Q: What does r2SCAN+rVV10 give for IrO$_2$(100)/Si(110)?
A: The shortest distance across is 1.65 Å and the interface dipole is 0.905 eV.

Q: What does r2SCAN+rVV10 give for InGaP$_2$(001) [zincblende (100)]/MgGeP$_2$(001)?
A: The shortest distance across is 2.34 Å.

Q: What does r2SCAN+rVV10 give for SrSn$_2$As$_2$(0001)/MgF$_2$(100)?
A: The shortest distance across is 3.03 Å and the interface dipole is -0.134 eV.

Q: What does r2SCAN+rVV10 give for Ho(0001)/HfGeTe$_4$(010)?
A: The shortest distance across is 2.79 Å and the interface dipole is -0.80 eV.